Calculated properties

[r²SCAN] titanium(III) sulfide (space group P21/m): ρλ figure of merit along the worst transport axis = 157 ×10⁻¹⁶ Ω m²